Simulation summary

| Crystal | Space group | Method | Result |
|---|---|---|---|
| TlInMo2O8 | #164 | HSE | cell volume V (12 atoms) 228.7 Å³ |
| 1T-titanium diselenide | - | PBE+D3(BJ) | cell volume V 61.48 Å³; number of atoms in the cell 3; volume per atom 20.49 Å³ |
| MoNi3 | Pmmn | PW91 | cell volume V (8 atoms) 95.05 Å³ |
| carlinite (thallium(I) sulfide) | - | MS2 | cell volume V (hexagonal axes) 2330 Å³; number of atoms in the cell 81 |
| InGaS3 | #169 | HSE | cell volume V 723.6 Å³; number of atoms in the cell 30; volume per atom 24.12 Å³ |
| Ru2CoAl2 | I4/mmm | r²SCAN | cell volume V 133.2 Å³; number of formula units Z 2; volume per atom 13.32 Å³ |
| Ti3VCN3 | P4mm | GFN1-xTB (tight binding) | cell volume V (8 atoms) 70.45 Å³; volume per atom 8.806 Å³ |
| Ca5Pd2Ge | #69 | r²SCAN | cell volume V (Z = 8) 1713 Å³ |
| Li4ZnN2 | #166 | PET-OMAD-S (machine-learned potential) | cell volume V (hexagonal axes) 212.7 Å³; number of formula units Z 3; volume per atom 10.13 Å³ |
| CsSiH2 | C2 | r²SCAN | cell volume V (Z = 4) 442.4 Å³ |
| Zn2CoMn9N12 | #164 | r²SCAN | cell volume V 217.4 Å³; number of atoms in the cell 24; volume per atom 9.060 Å³ |
| Ca2IrPt3Si4 | #115 | r²SCAN | cell volume V 170.3 Å³; number of atoms in the cell 10; volume per atom 17.03 Å³ |
| CaMg9Pt2 | I41/amd | r²SCAN | cell volume V 1027 Å³; number of atoms in the cell 48 |
| BaAgSi3 | #107 | HISS+SOC | cell volume V (Z = 2) 207.3 Å³; volume per atom 20.73 Å³ |
| Cs5Au2Bi | #12 | GGA-PBE | cell volume V (Z = 4) 2104 Å³ |
| TaSSe | #186 | rev-vdW-DF2 | cell volume V 126.1 Å³; number of formula units Z 2 |
| La3AlO6 | #36 | r2SCAN+rVV10 | cell volume V 616.0 Å³; number of formula units Z 4 |
| MgAu2Sn | P4/mmm | SevenNet-l3i5 (machine-learned potential) | cell volume V 80.11 Å³; number of atoms in the cell 4 |
| Nb12As3P | #202 | GGA-PBEsol | cell volume V (64 atoms) 1038 Å³ |
| BeHg2O3 | #44 | r²SCAN | cell volume V (Z = 2) 156.2 Å³ |
| titanium diarsenide | #140 | r²SCAN | cell volume V (Z = 4) 205.0 Å³; volume per atom 17.08 Å³ |
| ferroelectric lithium tantalate | - | vdW-DF-C09 | cell volume V (hexagonal axes) 316.9 Å³; number of formula units Z 6 |
| FrK2AgAu2Bi2 | #12 | PET-MAD-S 1.6+D3(BJ) (machine-learned potential) | cell volume V (Z = 2) 532.1 Å³ |
| Zr4TeSe3 | Pmm2 | mBEEF | cell volume V (8 atoms) 165.2 Å³ |
| KLi3F4 | #221 | GGA-PBEsol | cell volume V 97.84 Å³; number of formula units Z 1 |
| Ti3Co20C6 | Fm-3m | GGA-PBE | cell volume V (116 atoms) 1114 Å³ |
| Li10Mn2O7 | #5 | GGA-PBE | cell volume V 352.6 Å³; number of formula units Z 2; volume per atom 9.280 Å³ |
| TiCoAl | #189 | GGA-PBEsol | cell volume V (Z = 3) 120.0 Å³ |
| LaScZn2 | #225 | vdW-DF3-opt1 | cell volume V (Z = 4) 349.7 Å³ |
| cobalt monohydride | #186 | r²SCAN | cell volume V 27.76 Å³; number of formula units Z 2; volume per atom 6.940 Å³ |
| Li7Pb2 | #65 | r2SCAN+SOC | cell volume V (Z = 4) 661.2 Å³ |
| silver metavanadate | #15 | PET-OMAD-S (machine-learned potential) | cell volume V 572.6 Å³; number of atoms in the cell 40 |